First-principles data

r2SCAN+rVV10 gives FeGeTe3 [No. 6] an E_f of -0.02 eV per atom.

r2SCANh predicts that HgGe5Si2SbAs [Imm2] has a density of 5.60 g cm⁻³ and an energy above the convex hull of competing phases of 98 meV per atom.

r2SCAN meta-GGA gives FeRu4Ir4 [No. 139] a reflectivity at 450 nm of 73 %, a reflectivity at 550 nm of 75 %, a reflectivity at 633 nm of 76 % and a reflectivity at 650 nm of 76 %.

r2SCAN+rVV10 gives BL NbOI2 an ideal work of separation of 0.249 J m-2, an interlayer sliding stiffness of 17.4 GPa/nm and a vdW gap between facing atomic planes of 2.842 Å.

HSE06 with spin–orbit coupling gives the Ge/GaP1−xSbx (x = 0.4375) interface, pseudomorphic on GaAs(110) a VBM of Ge relative to GaP0.5625Sb0.4375 of 0.276 eV, a calculated bandgap of Ge of 0.711 eV and a calculated bandgap of GaP0.5625Sb0.4375 of 1.21 eV.

r2SCAN meta-GGA gives TiSiTa2C4 [No. 10] a density of 9.847 g cm⁻³, a mean NN distance of 2.131 Å, a cell parameter a of 5.340 Å, a cell length b of 3.040 Å, a lattice constant c of 5.372 Å and a lattice angle β of the conventional cell of 110.0 deg.

r2SCAN+rVV10 gives MoO3 (100) [Pnma] on top of CaZn2P2 (10-11) [P-3m1] a work of separation W_sep of 0.75 J m-2, a shortest distance across the interface of 2.06 Å and an interface dipole of 2.30 eV.

r2SCAN+U predicts that Gd3BiTi4O14 [P21] has a shear modulus G of 78 GPa and a modulus of elasticity of 200 GPa.

r2SCAN meta-GGA gives Ba4Au3 [No. 12] a B0 of 21 GPa.

r2SCAN meta-GGA gives Pt8Al2Sb [No. 12] (remark: metallic, and in good metals electrons carry most of the heat) a K/G of 4.37, a longitudinal acoustic velocity of 3.81 km/s, a S-wave velocity VS of 1.60 km/s, a mean sound speed of 1.80 km/s, a T_Debye of 214 K and a minimum lattice thermal conductivity κ_min of 0.62 W/m·K.

r2SCAN+rVV10 predicts that SiO2 (100) [P41212] on top of ScAlN2 (110) [Pmc21] [wurtzite (10-10)] has a shortest distance across the interface of 1.71 Å.

r2SCAN+rVV10 gives CaS (100) [Fm-3m] on top of Cu2CdGeSe4 (001) [I-42m] a work of separation W_sep of 0.68 J m-2, a shortest distance across the interface of 2.27 Å and an interface dipole of -0.84 eV.

rev-vdW-DF2 predicts that BiSe2 [No. 12] has a mh* (harmonic average over directions) of 0.219 m_e.

r2SCAN+rVV10 with HSE06 band edges gives Al(111) on Ca-ended CaZrO3(010) (orthorhombic perovskite structure) an n-type barrier height of 0.87 eV.

r2SCAN meta-GGA gives KRb5Cu2Br4 [C2/m] a calculated minimum direct band gap of 2.529 eV.

r2SCAN meta-GGA gives Y3Zn8In [No. 160] an abs. cross section per particle volume (small sphere in water, 400–700 nm) of 18 μm²/μm³ and an abs. cross section per particle volume (small sphere in water, 700–1350 nm) of 3.3 μm²/μm³.

r2SCAN meta-GGA gives RuNb2O6 [No. 139] (remark: the magnetic order is undecided) a total magnetic moment per atom of 0.00 Bohr magnetons per atom.

PET-OMAD-S (machine-learned potential) predicts that Cd3Zn2Te5 [No. 8] has a B0 of 43 GPa.

r2SCAN meta-GGA gives Pd6Ge2Sb [No. 189] a ρ × λ (worst axis) of 23.9 ×10⁻¹⁶ Ω m².

DFT (PBEsol) predicts that HgSnAsSb [No. 160] has a calculated band gap of 0.00 eV.

r2SCAN meta-GGA predicts that TaZnGa [No. 38] has an unscreened Drude plasma energy of 2.91 eV, a smallest principal Drude plasma energy ħω_p of 2.64 eV, a lowest plasmon excitation energy of 17.03 eV, a solar absorptance at zero transmittance of 45 %, a T_vis of a 10 nm film of 20 % and a spectral width of the hyperbolic regime of 0.00 eV.

HSE06 hybrid DFT gives a substitutional nitrogen impurity at the oxygen site (N_O) in orthorhombic perovskite PrInO3 (Wyckoff 8d, x = 0.2, y = 0.56, z = 0.69) (remark: 4f levels left out) a (+3/+2) thermodynamic transition level above the valence band edge of 0.95 eV, a (+3/+2) thermodynamic transition level below the conduction band edge of 3.26 eV, a (+2/+1) thermodynamic transition level above the valence band edge of 1.33 eV, a (+2/+1) thermodynamic transition level below the conduction band edge of 2.88 eV, a (+1/0) thermodynamic transition level above the valence band edge of 1.50 eV and a (+1/0) thermodynamic transition level below the conduction band edge of 2.71 eV.

DFT (PBEsol) gives Ta5Rh [No. 65] a B0 of 226 GPa.

r2SCAN meta-GGA predicts that a (001)-oriented surface of Ca2Fe9O13 [No. 12] (top layer O, then Fe) has a work function φ of 4.46 eV.

r2SCAN meta-GGA predicts that Ca2Ni6SiP [R-3m] has a Ni 3d orbital occupancy per atom of 9.0, an EF-referenced center of mass of the occupied Ni 3d partial DOS of -1.92 eV, a Si 3p orbital occupancy per atom of 3.4, an EF-referenced center of mass of the occupied Si 3p partial DOS of -3.79 eV, a P 3p orbital occupancy per atom of 4.1 and an EF-referenced center of mass of the occupied P 3p partial DOS of -5.10 eV.

r2SCAN+U predicts that Ca2FeAlO5 [Ima2] (at 300 K) has a lattice thermal conductivity κL of 2.8 W/m·K, a κ_lat without phonon-isotope scattering of 2.8 W/m·K, a lattice thermal conductivity of a polycrystal with 100 nm grains of 2.5 W/m·K, a lattice thermal diffusivity (D_lat) of 1.1 mm²/s, an isochoric volumetric heat capacity of 2.64 MJ/(m³ K) and an anharmonic phonon linewidth as a percentage of phonon frequency (weighted by heat capacity) of 4.4.

r2SCAN+rVV10 gives monolayer SnSe2 stacked on monolayer WSe2 an interlayer binding energy of 14.98 meV Å⁻², a vdW gap width of 3.557 Å and an interface dipole of 0.047 eV.

r2SCAN shifted to the HSE06 gap predicts that CaNpVO6 [No. 15] has a refractive index (589 nm, 30° from c) of 1.80, a refractive index at 589 nm for light polarized along b of 2.00 and a refractive index at 589 nm in a direction 38° from the a axis of 2.10.

HSE12s gives HfWNbC3 [No. 156] (in the TiWNbC3 lattice) a calculated band gap of 0.00 eV.

r2SCAN+U+rVV10 gives TlNiCoCl6 [No. 149] a total magnetic moment per atom of 0.22 Bohr magnetons per atom.

r2SCAN+rVV10 predicts that Ba2ZrO4 (001) [I4/mmm] on top of NbRuSb (100) [F-43m], fit 2 has a work of separation W_sep of 1.31 J m-2, a shortest distance across the interface of 1.99 Å and an interface dipole of -1.83 eV.

HSE06 with spin–orbit coupling gives hole carriers in Sr2SnBiP [No. 11] a maximum PF/τ at 300 K with a Seebeck coefficient of at least 100 μV/K in magnitude of 4.4 ×10¹⁰ W/(m K² s).